Q: What does HSE give for barium hafnium sulfide [Cmmm, orthorhombic]?
A: The unit cell volume (Z = 4) is 500.7 Å³.

Q: What does r²SCAN+rVV10 give for KH₃C₂O₆ [R3̄, rhombohedral]?
A: The unit cell volume (hexagonal axes, 36 atoms) is 385.9 Å³ and the volume per atom is 10.72 Å³.

Task: estimate the r²SCAN+rVV10 result for Cs₂SrHgCl₆ [Fm3̄m, cubic].
Answer: conventional cell volume (40 atoms) 1294 Å³

Q: What does r²SCAN+U give for Rb3UCl7 [Cm]?
A: The unit cell volume (Z = 2) is 761.4 Å³ and the volume per atom is 34.61 Å³.

Q: What does r²SCAN give for Ba₃InN₃ [P6₃/m, hexagonal]?
A: The unit cell volume (14 atoms) is 337.6 Å³.

Q: What does MACE-MPA-0 (machine-learned potential) give for Cu₂ZnSi₂ [C2/m, monoclinic]?
A: The unit cell volume (10 atoms) is 150.1 Å³ and the volume per atom is 15.01 Å³.

Q: What does r²SCAN+U give for Cs₄KBaNi₆O₁₂ [P1̄, triclinic]?
A: The cell volume is 826.6 Å³ and the number of formula units Z is 2.

Q: What does GGA-PBEsol give for monoclinic nickel diphosphide?
A: The cell volume (12 atoms) is 170.5 Å³.